DFT results

| compound | symmetry | theory | volume of the unit cell (72 atoms) [Å³] |
|---|---|---|---|
| Si4O7Te | P-62c | r2SCAN | 1497 |